NbSI2 [P1] by r2SCAN+D4 → E_f -0.7 eV/atom
Cs2S3 [Cmc21] by r2SCAN+rVV10 → number of electrons in occupied 5p states per Cs atom 6.0, DOS-weighted average of E − E_VBM over occupied Cs 5p states -8.45 eV, number of electrons in occupied 3p states per S atom 4.6, DOS-weighted average of E − E_VBM over occupied S 3p states -2.74 eV
Y2Pd2O5 [P42/m], temp. 600 K by r2SCAN → cubic-to-harmonic force ratio in percent at classical thermal displacements 22, 4ph percentage of the scattering rate of heat-carrying modes 16, Wigner coherence term as a percentage of total κ_L 16
SrSc2Zn9 [R-3m] by r2SCAN → λ_dip (reflectance) 570 nm, reflectance at the dip minimum 44 %
Cd4TeSe3 [P-43m] by r2SCAN → thermal expansion contribution to the band gap temperature coefficient at 300 K -0.03 meV/K, lattice expansion contribution to the zero-point renormalization of the band gap -6 meV, thermal expansion contribution to the band gap renormalization at 300 K (including zero-point expansion) -10 meV
CH10AlFN2O6P2 [Cmcm], Mg on the Al site, equilibrated with the crystal's decomposition phases by r2SCAN+rVV10 with HSE06 band edges (remark: further charges may be stable) → ΔH_f (E_F = E_VBM + E_g/2) 1.01 eV
ScNi3Al9 [R32] by r2SCAN → avg. Bader charge (Sc) 1.45 e
ZnGaAlSeTe3 [P1] by optB88-vdW → average volume per atom 30 Å³ per atom
La3Rh2Ag2Ge4 [Immm] by r2SCAN → plasma energy ħω_p 3.06 eV, root-mean-square Fermi velocity 3.63 ×10⁵ m/s, electrical resistivity times electron MFP 20.3 ×10⁻¹⁶ Ω m², smallest principal plasma frequency 2.87 eV, maximum plasma frequency 3.26 eV, figure of merit ρλ along the optimal transport axis 17.5 ×10⁻¹⁶ Ω m²
Li2IrSi3 [P63/mmc] by r2SCAN+rVV10, from the Fermi surface → ⟨ħω_p⟩ 4.15 eV
HgFeF6 [P-1] by r2SCAN+U shifted to the HSE06 gap → calculated energy difference ΔE (absorption onset minus band gap) 0.13 eV, energy at which direct absorption first reaches 10 per micrometre 2.44 eV, α_direct at λ = 589 nm 0.00 per μm, ideal solar cell efficiency for a 0.5 μm thick absorber with direct absorption only 14.0 %
MgZnS2 [P3m1], ε_[1-100] = +1%, uniaxial by MS1 → average volume per atom 21 Å³ per atom
Co(H2PO4)2·2H2O [P21/c] by r2SCAN+U+rVV10 → number of electrons in occupied 3d states per Co atom 7.2, DOS-weighted average of E − E_VBM over occupied Co 3d states -2.02 eV, number of electrons in occupied 1s states per H atom 0.4, DOS-weighted average of E − E_VBM over occupied H 1s states -7.87 eV, number of electrons in occupied 3p states per P atom 1.1, DOS-weighted average of E − E_VBM over occupied P 3p states -6.11 eV
WMoRuPt [Pmmm] by LDA → min. optical phonon freq. at Γ (imag. as negative) 115.7 cm^-1
Ba3MnSb2O9 [P-3m1], temp. 300 K by r2SCAN+U → phonon thermal conductivity along the a axis 4.7 W/(m K), phonon thermal conductivity along b 4.7 W/(m K), phonon thermal conductivity parallel to c 3.9 W/(m K)
WMnRh6 [P4/mmm] by r2SCAN → unscreened Drude ħω_p 5.58 eV, minimum principal-axis bare plasma energy ħω_p,min 5.05 eV, lowest volume plasmon energy E_p 9.56 eV, quasi-static Q_LSPR (−ε_1/ε_2) at 633 nm 0.02, solar absorptance at zero transmittance 31 %, VLT (10 nm film) 8 %
BaCu5GaP2 [P4/mmm] by r2SCAN → V_zz(Ba) -5.18 ×10²¹ V/m², Ba-site field-gradient asymmetry parameter 0.00, magnitude of the Ba quadrupole coupling constant 29.5 MHz, highest Ba NQR frequency 14.8 MHz, V_zz(P) 4.11 ×10²¹ V/m², P-site field-gradient asymmetry parameter 0.00
Co4Cu [I4/m] by r2SCAN → V_zz(Co) 1.47 ×10²¹ V/m², Co-site field-gradient asymmetry parameter 0.19, magnitude of the Co quadrupole coupling constant 15.0 MHz, highest Co NQR frequency 3.19 MHz, V_zz(Cu) -0.95 ×10²¹ V/m², Cu-site field-gradient asymmetry parameter 0.00
Fe3Al2Si4(010) surface [Cmcm], terminated by Si over 2 Al by r2SCAN → isotropic surface stress f (tensile positive) 2.0 N/m
Nb3Ge (111) (Pm-3n) on top of Na2S (111) (Fm-3m) by r2SCAN+rVV10 with HSE06 band edges (remark: this method failed a lab check: a barrier's change between two metals on one substrate) → n-type Schottky barrier height 0.0731 eV, p-type Schottky barrier height 3.51 eV
zincblende aluminium arsenide, Ti_i diffusion, q = +1, unpaired electrons: 3 by r2SCAN → migration energy E_m for 3D transport 1.96 eV
orthorhombic perovskite erbium orthoaluminate by HSE06 (remark: 4f levels left out) → calculated minimum vertical gap between the valence and conduction bands 7.81 eV
BaAuZnGa2 [I-4m2] by r2SCAN → ε_2 at 3 eV excluding the intraband (Drude) term 9.4, ε_2 at 5 eV excluding the intraband (Drude) term 6.0
Au3TaTe4 [P-43m], temperature: 300 by Boltzmann equation in r2SCAN+rVV10 → directionally averaged lattice thermal conductivity κ_L at 300 K from the r2SCAN phonon BTE 1.84 W/(m K), minimum over directions of the lattice thermal conductivity κ_l at 300 K from r2SCAN Boltzmann transport 1.84 W/(m K), κ_ph anisotropy ratio (max/min, 300 K, r2SCAN-BTE) 1.00, mean relative spectral width of the phonon modes at 300 K from Boltzmann transport theory at the r²SCAN level 2.94 %, off-diagonal share of the lattice thermal conductivity at 300 K from r2SCAN Boltzmann transport 2.63 %
tetragonal zircon bismuth orthovanadate, Cl on the O site by r2SCAN with HSE06 band edges (remark: further charges may be stable) → emission bandwidth at 300 K for hole capture by a center of charge 0 0.63 eV
Np [Pnma] by r2SCAN → elastic constant C44 122 GPa, elastic constant C55 118 GPa, elastic constant C66 133 GPa
KTcBr6 [R-3] by PBEsol → calculated electronic band gap 0.0 eV
Y5Au4Al [P4/mmm] by r2SCAN → lightness in the CIE L*a*b* color space 75, CIELAB a* 2, CIE b* 7, CIELAB chroma 8
ScAuSn (110) (F-43m) grown on GaAs (110) (F-43m) by r2SCAN+rVV10 with HSE06 band edges → valence-band offset (film minus the substrate) 0.803 eV, conduction-band offset (film minus the substrate) -0.347 eV
In2Ga2Al2SbN5 [C2] by HSE06 → calculated electronic band gap 0.0 eV
SrCdAsF [P4/nmm] by r2SCAN → average volume per atom 21 Å³ per atom
Cu4Mg4NiO9(80-1) surface [C2/m], slab: large by the study of adsorption in HSE06 (starting from r2SCAN's structures) → E_ads of OH (HSE06) 1.84 eV